First-principles data

r2SCAN meta-GGA gives pseudobrookite MgTi2O5 a unit cell volume of 362.2 Å³ and a number of formula units Z of 4.

MACE-MPA-0+D3(BJ) (machine-learned potential) predicts that Al6As5Sb in Pm has a unit cell volume (Z = 1) of 282.5 Å³.